Q: What does r2SCAN give for intermetallic Nd5Ir3 (P4/ncc)?
A: The states at the Fermi level per eV per atom of its element (Nd 5d) is 0.82 and the states at the Fermi level per eV per atom of its element (Ir 5d) is 0.25.